Simulation summary

[DFT (r2SCAN)] BaPdAl3 (space group Cmcm): energy above the ground-state hull = 67 meV per atom, cohesive energy = 3.88 eV per atom, DOS(E_F) = 0.37 per eV per atom, band-structure Sommerfeld coefficient γ_band = 4.30 mJ/(mol K²), crystal density = 4.83 g cm⁻³
[DFT (r2SCAN)] Al3CuIr2Zr2Hf (space group #38): energy above the ground-state hull = 39 meV per atom, cohesive energy = 6.01 eV per atom, DOS(E_F) = 0.27 per eV per atom, band-structure Sommerfeld coefficient γ_band = 5.67 mJ/(mol K²), crystal density = 9.69 g cm⁻³, formation energy per atom including spin-orbit coupling = -0.822 eV per atom
[r2SCAN+rVV10] PtLa2Se (space group #166): energy above the ground-state hull = 59 meV per atom, cohesive energy = 6.02 eV per atom, DOS(E_F) = 0.47 per eV per atom, band-structure Sommerfeld coefficient γ_band = 4.40 mJ/(mol K²), crystal density = 8.12 g cm⁻³, formation energy per atom including spin-orbit coupling = -1.682 eV per atom
[DFT (r2SCAN)] ZnIrNiTa (space group #119): energy above the ground-state hull = 14 meV per atom, cohesive energy = 5.76 eV per atom, DOS(E_F) = 0.15 per eV per atom, band-structure Sommerfeld coefficient γ_band = 1.44 mJ/(mol K²), crystal density = 14.89 g cm⁻³, formation energy per atom including spin-orbit coupling = -0.464 eV per atom
[r2SCAN+rVV10] NbHf3Se8 (space group #166): energy above the ground-state hull = 51 meV per atom, cohesive energy = 5.40 eV per atom, DOS(E_F) = 0.19 per eV per atom, band-structure Sommerfeld coefficient γ_band = 5.4 mJ/(mol K²), crystal density = 6.96 g cm⁻³, formation energy per atom including spin-orbit coupling = -1.359 eV per atom
[DFT (r2SCAN)] Cu2Sb3 (space group #167): energy above the ground-state hull = 108 meV per atom, cohesive energy = 2.98 eV per atom, DOS(E_F) = 0.37 per eV per atom, band-structure Sommerfeld coefficient γ_band = 4.30 mJ/(mol K²), crystal density = 7.58 g cm⁻³, formation energy per atom including spin-orbit coupling = 0.110 eV per atom
[PBEsol+DMFT] Ti2VMo2 (space group R-3m), (0001) surface, 4.5 Å film: γ = 14.105 mJ/(mol K²)
[a learned potential, harmonic, at constant volume, without any electrons' part, on a structure that the potential relaxed and DFT didn't] ZnLa2SrO5 (space group #14): harmonic heat capacity at 298 K by a learned potential = 189.9 J/(mol K)